DFT-r2SCAN run on PbCuOsO5 (space group C2/c, No. 15) finished: energy above the convex hull = 33 meV per atom, cohesive energy of the solid = 4.69 eV atom⁻¹, DOS at the Fermi level = 0.10 per eV per atom, γ_bare = 1.84 mJ/(mol K²), mass density = 8.36 g cm⁻³, ΔH_f (incl. SOC) = -1.021 eV atom⁻¹